| Formula | Space group | Method | Unit cell volume (78 atoms) [Å³] |
|---|---|---|---|
| Ti13Si4B22 | Pmmm | DFT-PBEsol | 716.8 |